Computed values

compound	symmetry	system	theory	remark	result
monoclinic lithium manganese chromium oxide (Li4MnCr3O8)	C2/m	-	r2SCAN+U	-	electron effective mass 4.10 electron masses
tetragonal HfO4Si	I4_1/amd	Y–Al defect pair (Y_Hf–Al_Si)	HSE06	the host may rearrange around Al_Si–Y_Hf(+1)	net spin moment (charge +1) 1 μB
orthorhombic intermetallic CaZn	Cmcm	-	r2SCAN	-	calculated band gap 0.00 eV
BaRuV2O8	P-3	-	HSE06	-	calculated band gap 1.82 eV
trigonal titanium vanadium nitride (TiVN)	P31m	-	r2SCAN	-	volume 11.2 Å³ per atom
Ge4Se3	P-31m	-	HSE06	-	calculated least direct gap 0.88 eV; density 4.55 g/cm³; energy above competing phases 33 meV/atom
orthorhombic cesium terbium silver telluride (CsTb2Ag3Te5)	Cmcm	-	r2SCAN+rVV10	4f levels left out	energy above hull 0.0 meV/atom; density 6.90 g/cm³; formation energy with spin-orbit coupling -1.040 eV/atom
C4H4BrCsN2O3	P21/c	(100) surface, ending in H over H and O	r2SCAN+rVV10	-	outer atoms move out from slab middle (H) 0.32 Å